Simulation summary

formula, symmetry, case, method, result
Y2ZnTiO6, #146, at 600 K, DFT-r2SCAN, a-axis phonon thermal conductivity κph 2.9 W/m-K; lattice thermal conductivity along the b axis 2.9 W/m-K; lattice thermal conductivity along [001] 2.5 W/m-K
C6H16I2N2Pd, #15, at 2 GPa, DFT-HSE06, calculated electronic band gap 2.65 eV